First-principles data

Crystal & Space group & Theory & Remark & Result \\
\hline
EuNi$_3$ & R$\bar{3}$m & AM05+U+SOC & another spin order may be lower & net magnetic moment 6.65 μB/formula unit \\
C$_7$H$_7$Cl$_2$CuN$_7$ & P$\bar{1}$ & DD-r²SCANH & - & total spin moment 1.00 μB/formula unit \\
AlNi$_5$ & P$\bar{6}$2m & DFT (r2SCAN) & - & net moment 2.04 μB/formula unit \\
Co$_4$CuPd$_3$ & Immm & DFT-PBEsol & another spin order may be lower & total magnetic moment 8.00 μB/formula unit \\
Co$_2$Fe$_6$Ni$_6$PdPt & Fmm2 & DFT (r2SCAN) & another spin order may be lower & total magnetic moment 26.33 μB per formula unit \\
CsLiMnTe$_2$ & I$\bar{4}$m2 & DFT (r2SCAN) & not the ground state & total spin moment per formula unit 5.0 μB \\
Ti6SiC4 & Cmcm & DFT (r2SCAN) & - & magnetic moment per formula unit 0.00 μB \\
Al$_2$Si$_6$Ti$_3$W & Cm & DFT (r2SCAN) & - & magnetic moment 0.00 μB per formula unit \\
Ac$_2$Au$_4$BaLa$_2$ & Immm & DFT (r2SCAN) & - & total spin moment per formula unit 0.00 μB \\
B$_4$Co$_4$Zr & P4$_2$/n & DFT (r2SCAN) & - & magnetic moment per formula unit 0.00 μB \\
antiperovskite Ba3PbN & - & DFT-PBE & - & total spin moment per formula unit 0.43 μB \\
F$_5$PbRu & C2/c & DFT (r2SCAN) & - & total magnetic moment per formula unit 0.00 μB \\